Within r2SCAN+U, CrNbP$_4$O$_{14}$ [No. 1] (remark: the crystal is unstable) is found to have a negative of the reaction energy with ice of 0.45 eV per molecule.